| Compound | Symmetry | Method | Result |
|---|---|---|---|
| mercury(II) telluride | P$\bar{3}$m1 | HSE06+D3(BJ) | cell volume V 127.4 Å³; number of formula units Z 2 |
| TaBiMg$_{2}$N$_{4}$ | I$\bar{4}$m2 | PET-OMat-S (machine-learned potential) | cell volume V (16 atoms) 198.8 Å³ |
| Ge$_{3}$SSe$_{2}$ | C2/m | PET-OMat-S (machine-learned potential) | cell volume V 526.0 Å³; number of atoms in the cell 24; volume per atom 21.92 Å³ |
| AuK$_{2}$Cs$_{2}$Sb | P$\bar{6}$m2 | r2SCAN+rVV10 | cell volume V (Z = 1) 238.0 Å³ |